Calculated properties

orthorhombic CuSrO2 was studied in r2SCAN+U, where its volume of the unit cell (16 atoms) equals 228.3 Å³.